Q: What does DFT-r2SCAN give for PbP2O7 (P2_12_12_1)?
A: The unit cell volume (Z = 4) is 562.0 Å³.

Task: estimate the DFT (LDA) result for In4PSb3 (P3m1).
Answer: unit-cell volume 251.4 Å³ and number of formula units Z 1

Task: estimate the PET-OMAD-S (machine-learned potential) result for Sn2IrRhBa (I-4m2).
Answer: unit cell volume (Z = 2) 232.5 Å³

Task: estimate the PET-MAD-S 1.6+D3(BJ) (machine-learned potential) result for Al2Ga2In3Sb7 (I-4m2).
Answer: cell volume V 870.7 Å³ and number of formula units Z 2

Q: What does DFT-r2SCAN give for Mo7TaGe4Si12 (P4/mmm)?
A: The unit cell volume (Z = 1) is 344.6 Å³.

Q: What does r²SCAN+rVV10 give for Ba5P4 (Pnma)?
A: The conventional cell volume is 1161 Å³ and the number of atoms in the cell is 36.

Q: What does DFT-HSE06 give for Pb2Fe (Fmmm)?
A: The cell volume is 569.2 Å³, the number of atoms in the cell is 24 and the volume per atom is 23.72 Å³.

Task: estimate the TPSS result for rock salt CdSe.
Answer: unit cell volume (8 atoms) 186.8 Å³